DFT results

| Formula | Space group | System | Theory | Remark | Result |
|---|---|---|---|---|---|
| amorphous Al–Hf–Si–O (29 at.% Al, 5.7 at.% Hf, 3.4 at.% Si and 61.8 at.% O) | - | - | r²SCAN+rVV10 | a learned potential made the glass; this method failed its lab check; its conductivities tend to be low | Allen-Feldman thermal conductivity at 300 K 1.14 W/mK; coefficient of thermal diffusivity at 300 K 0.470 mm²/s |
| MoO5Zn2 | No. 11 | - | r²SCAN | - | calculated minimum direct energy gap 2.49 eV |
| CaLa3Sn2 | Ibam | - | r²SCAN | - | worst-axis ρ0λ 120 ×10⁻¹⁶ Ω m²; charge-current spin polarization Pj 84 % |
| ordered In0.5Al0.5As0.25Sb0.75 | No. 156 | - | PET-MAD-S 1.6+D3(BJ) (machine-learned potential) | - | bulk modulus 52 GPa |
| ordered In0.75Al0.25Sb0.25As0.75 | No. 25 | - | HSE06 | - | bulk modulus 58 GPa |
| Bi2LiO6Ru | No. 146 | - | rVV10 | not the ground state | ΔHf -1.5 eV per atom |
| BaCu2O2 | I41/amd | holes | r²SCAN + SOC | - | S at carrier concentration 1e+18 cm⁻³ and T = 300 K 561 μV/K; S at carrier concentration 1e+19 cm⁻³ and T = 300 K 364 μV/K; S at carrier concentration 1e+20 cm⁻³ and T = 300 K 183 μV/K; S at carrier concentration 1e+21 cm⁻³ and T = 300 K 67 μV/K |
| ordered Ga0.4Al0.6As0.8P0.2 | No. 160 | - | PBEsol | - | lowest ω_opt(Γ) (< 0 if imaginary) 48.74 cm-1 |
| CsCuF6Sn | No. 149 | - | HSE06 | - | calculated minimum direct energy gap 2.39 eV; calculated Eg^SOC 2.34 eV; calculated minimum vertical band gap in the presence of SOC 2.34 eV |
| AlCo2Nd2 | No. 71 | - | PBEsol | - | volume per atom 19 Å^3/atom |
| Li3CrCl6 | R-3 | - | HSE06 | - | largest unsigned sphere-projected magnetic moment among chromium sites 2.78 μ_B |
| Cu2O(111) (Pn-3m) on a Ba3As2O8(0001) (R-3m) substrate | - | - | r²SCAN+rVV10 | - | work of separation per unit area 0.850 J/m²; minimum interfacial distance 1.96 Å; interfacial dipole shift 3.06 eV |